DFT results

r2SCAN gives Sr2Al2O5 [Immm] an electron effective mass m* of 0.50 mₑ.